At the r2SCAN+rVV10 level, Ba2PdCu (space group R3m) shows a unit-cell volume (hexagonal axes, 12 atoms) of 433.8 Å³ and a volume per atom of 36.15 Å³.
According to r²SCAN, manganese palladium carbide (Mn9Pd9C2) (space group P4_2/m) has a unit-cell volume of 566.8 Å³ and a number of atoms in the cell of 40.
At the GGA-PBEsol level, L12 PtNi3 shows a unit-cell volume of 46.62 Å³ and a number of formula units Z of 1.
According to PET-OMat-S (machine-learned potential), intermetallic Ru3CuNiAl5 (space group Pm) has a unit-cell volume of 132.0 Å³ and a number of formula units Z of 1.
According to r²SCAN, strontium magnesium silicide (SrMgSi) (space group Pnma) has a unit-cell volume of 304.1 Å³ and a number of atoms in the cell of 12.
At the GGA-PBE level, Hf6TaC7 (space group R-3m) shows a unit-cell volume (hexagonal axes) of 517.9 Å³ and a number of atoms in the cell of 42.
According to HISS, niobium tungsten aluminum boride (Nb3WAl2B2) (space group P3m1) has a unit-cell volume of 116.3 Å³ and a number of formula units Z of 1.
At the GGA-PBEsol level, Ti2Nb5Pd (space group I4/mmm) shows a unit-cell volume of 266.3 Å³ and a number of formula units Z of 2.